Simulation summary

## anatase (titanium dioxide), F dopant on an O site (F$_\text{O}$)
DD-RSH-CAM results
remark: further charges may be stable
donor ionization energy (1+/0): 0.00 eV

## Sc4In2O9 (P-3c1), interstitial O
r²SCAN with HSE06 band edges results
E$_{CBM}$ - E(2+/1+): 5.07 eV
E(1+/0) - E$_{VBM}$: 0.88 eV
donor ionization energy (1+/0): 4.55 eV
E(0/2−) - E$_{VBM}$: 2.82 eV
E$_{CBM}$ - E(0/2−): 2.61 eV

## monoclinic Ga$_{2}$Si$_{2}$O$_{7}$ (P2$_{1}$/c, #14), Mg dopant on a Ga site (Mg$_\text{Ga}$)
DD-RSH-CAM results
remark: further charges may be stable
donor ionization energy (1+/0): 6.45 eV
acceptor ionization energy (0/1−): 2.94 eV
E$_{CBM}$ - E(0/1−): 5.08 eV

## monoclinic Ag$_{4}$CdSi$_{2}$S$_{7}$ (Cc, #9), Si-site vacancy (V$_\text{Si}$), Wyckoff site 4a, x = 0.14, y = 0.19, z = 0.72
HSE results
E$_{CBM}$ - E(2+/1+): 2.33 eV
E(1+/0) - E$_{VBM}$: 0.31 eV
donor ionization energy (1+/0): 2.07 eV
E(0/2−) - E$_{VBM}$: 1.28 eV
E$_{CBM}$ - E(0/2−): 1.10 eV

## SrSn3S4 (Pm), Gd on Sn's site, site 1a at 0.21 0 0.51
r²SCAN+rVV10 with HSE06 band edges results
remark: further charges may be stable; 4f levels left out
donor ionization energy (1+/0): 0.00 eV

## orthorhombic SrBiO$_{2}$Br (Cmcm, #63), N dopant on an O site (N$_\text{O}$)
r²SCAN with HSE06 band edges results
E$_{CBM}$ - E(3+/2+): 4.01 eV
acceptor ionization energy (0/1−): 1.54 eV
E$_{CBM}$ - E(0/1−): 2.71 eV